Calculated properties

With r²SCAN, against HSE06's band edges, we obtain for Ni on the Cu site (Ni_Cu) in NaCuHgHfO4 (space group P-1, no. 2) a donor ionization energy of 1.54 eV, a classical capture barrier of 0.00 eV and an acceptor PL peak energy of 0.00 eV.
Calculations on BaPd2P4 (space group I4/mmm, no. 139) with r²SCAN with spin–orbit coupling (remark: The undoped crystal's own electrons and holes change the coefficient by 10 μV/K or more up to 10²¹ per cm³ at 300 K, up to 10²¹ at 600 K and up to 10²¹ at 900 K, and the second set's often at heavier doping and lower temperature too. Those values hang on the overlap, and on giving electrons and holes the same relaxation time. r2SCAN can close a real gap. HSE06 gives these bands no gap) yield an undoped Seebeck coefficient α at 300 K (scattering rate ∝ DOS) of 4 μV K⁻¹, an undoped Seebeck coefficient α at 600 K (scattering rate ∝ DOS) of -3 μV K⁻¹ and an undoped Seebeck coefficient α at 900 K (scattering rate ∝ DOS) of -7 μV K⁻¹.
With DD-RSH-CAM, we obtain for a N vacancy defect (Vac_N) in La5O2NS4 (space group C2/m, no. 12) (remark: further charges may be stable) a triple donor level (3+/2+) above E_v of 1.35 eV, a triple donor level (3+/2+) below E_c of 1.31 eV, a double donor level (2+/+) above E_v of 2.19 eV and a double donor level (2+/+) below E_c of 0.47 eV.
Calculations on SrBi2Cu2O4Se2 (space group I4/mmm, no. 139) with r²SCAN+rVV10 yield a plasma energy ħω_p of 2.49 eV, a r.m.s. Fermi speed of 2.80 ×10⁵ m/s, a ρλ of 25.3 ×10⁻¹⁶ Ω m², a minimum plasma energy ħω_p of 0.58 eV, a largest principal value of ω_p of 3.02 eV and a resistivity × MFP along the best axis of 17.4 ×10⁻¹⁶ Ω m².
With DFT-r2SCAN, we obtain for Ca2BiInO6 (space group R-3) a formation energy per atom of -2.13 eV per atom.
With DFT-r2SCAN, we obtain for GdY2Mg3ZnTl2 (space group Amm2) a mean atoms-in-molecules (AIM) basin volume for Gd of 21.5 Å^3, a mean atoms-in-molecules (AIM) basin volume for Y of 18.8 Å^3, a mean atoms-in-molecules (AIM) basin volume for Mg of 9.1 Å^3, a mean atoms-in-molecules (AIM) basin volume for Zn of 45.2 Å^3 and a mean atoms-in-molecules (AIM) basin volume for Tl of 44.9 Å^3.
With r²SCAN+rVV10, we obtain for non-crystalline hafnium lanthanum oxide (La/(Hf+La) = 0.21) (remark: a learned potential made the glass) a Cahill–Pohl κ_min at 300 K of 0.85 W/mK, a high-T Cahill-Watson-Pohl minimum thermal conductivity of 0.93 W/mK, a compressional wave velocity of 4.53 km/s and a transverse sound velocity of 2.42 km/s.
With DFT-HSE06, we obtain for Cu4SnSiS6 (space group Cm, no. 8) a volume of 19.1 Å³/atom.
Calculations on Ca5Ag4Al (space group P4/mmm) with DFT-r2SCAN yield a C11 of 60.4 GPa, a C12 of 29.9 GPa, a C13 of 31.6 GPa, a C33 of 56.8 GPa, a C44 of 23.7 GPa and a C66 of 26.2 GPa.
Calculations on CdI2-type SiS2 (space group P-3m1) (+2.25% uniaxial strain along [11-20], other dimensions held) with r²SCAN+D3(BJ) yield a lowest zone-center optical phonon frequency (negative if imaginary) of 236.0 1/cm.
With r²SCAN+rVV10, we obtain for orthorhombic Nb3B4 (001) deposited on cubic CsPbCl3 (110), fit 2 a shortest nearest-neighbor distance across the interface of 2.50 Å and an interface dipole Δ of -1.31 eV.
With DFT-r2SCAN, we obtain for Ba3SrB24 (space group P4/mmm, no. 123) an elastic shear modulus of 134 GPa, a Young's modulus of elasticity of 310 GPa, a Poisson's coefficient ν of 0.16, a mass density of 4.11 g/cm³, a hydrostatic bulk modulus of 151 GPa and an A_U of 0.44.
Calculations on BaSnF6 (space group Fm-3m, no. 225) (+1.6% biaxial strain in (001), no Poisson relaxation) with DFT-HSE06 (remark: without LO-TO splitting) yield a maximum zone-center phonon frequency (no LO-TO splitting) of 588 1/cm.
With DFT-r2SCAN, we obtain for ThPtAg (space group Cmcm) a magnetic moment per atom of 0.00 μB/atom.
Calculations on the V3Ru4Si (10-10) surface (space group R-3m, no. 166) with DFT-r2SCAN yield a surface formation energy of 2.65 J/m².
Calculations on the 193Ir Mössbauer effect in SrIr2SiAs (space group I4mm, no. 107) with DFT-r2SCAN yield an Ir isomer shift δ (vs. Ir metal) of -0.66 mm/s.
Calculations on Cs2PbAs2S6 (space group P-3m1, no. 164) with r²SCAN+rVV10 yield an abs(C_Q) for S of 26.9 MHz and a highest pure quadrupole resonance frequency of sulfur of 15.1 MHz.
Calculations on BaNi3Si (space group P4/nmm) with DFT-HSE06 yield a density of electronic states g(E) within roughly 0.2 eV on either side of the Fermi level of 0.339 states/eV per atom.
Calculations on a neutral Ta vacancy defect (Vac_Ta) in Ta3B4 (space group Immm, no. 71) (2a site (0, 0, 0), Ta-rich conditions) with DFT-r2SCAN yield a formation energy before relaxation of 2.57 eV and a net magnetic moment change Δμ of 0.0 Bohr magnetons.
With DFT-r2SCAN, we obtain for Ta4Nb5Pt2 (space group C2/m, no. 12) a computed E_g of 0.00 eV.
Calculations on YSH (space group P-6m2, no. 187) with DFT (LDA) yield a volume of 14.2 Å³/atom.
With r²SCAN+U, we obtain for MgFe2O5 (space group Cmcm, no. 63) (temperature: 600 K) a third-order force as a percentage of the second-order force for classical thermal displacements of 22, a percent of heat-carrying phonon scattering due to four-phonon processes of 11 and a percentage contribution of tunneling to thermal conductivity of 21.
With DFT-r2SCAN, we obtain for Rh2Pt6Sn (space group P4_2/mnm, no. 136) an optical dielectric constant (real part, 633 nm) of -14 and an imaginary permittivity ε″ at 633 nm of 23.
Calculations on a Ge–Mg defect pair (Ge_Si–Mg_Si) in beta-Si3N4 with PBE0 (remark: Ge_Si–Mg_Si(-4) has rearranged away from the named sites; some electrons of Ge_Si–Mg_Si(-4) may be the host's own; Ge_Si–Mg_Si(-4) may not be converged) yield a binding energy of the complex for (Ge_Si–Mg_Si)^4- formed from Ge_Si^2- + Mg_Si^2- (energy released on pairing) of -1.33 eV.
Calculations on Y3C (space group Immm, no. 71) with r²SCAN+rVV10 yield a root-mean-square displacement of Y along one axis at 0 K of 0.041 Å and a root-mean-square displacement of C along one axis at 0 K of 0.065 Å.
With DFT-r2SCAN, we obtain for NaSc2PaS6 (space group R3, no. 146) a volume of 23.2 Å³/atom.
With r²SCAN+U, we obtain for Cr2Si2O7 (space group C2/m, no. 12) an energy separation to the next valence band of the same spin of 0.14 eV.
Calculations on LiIr2As (space group Fm-3m, no. 225) with DFT-PBEsol yield a magnetic moment per atom of 0.00 μB/atom.
Calculations on C15H15FN4O4 (space group P-1, no. 2) with r²SCAN+rVV10 yield a ⟨q_Bader⟩(C) of 0.59 e, a ⟨q_Bader⟩(H) of 0.13 e, a ⟨q_Bader⟩(O) of -1.24 e, a ⟨q_Bader⟩(N) of -1.29 e and a ⟨q_Bader⟩(F) of -0.70 e.
With DFT-r2SCAN, we obtain for LiCaRuGa3 (space group R3m, no. 160) (+1.5% biaxial strain in (0001), no Poisson relaxation) a computed E_g of 0.00 eV.
With AM05, we obtain for SnGe4Se6 (space group C2/m) (remark: doubtful: it includes the strain energy of another functional's geometry) a formation energy per atom of -0.24 eV per atom.
With DFT-r2SCAN, we obtain for YScMo2C3 (space group Cm, no. 8) a computed E_g of 0.00 eV.